Computed values

We ran LDA on trigonal platinum(IV) sulfide (P-3m1) and found that its cell volume (3 atoms) is 49.63 Å³ and its volume per atom is 16.54 Å³.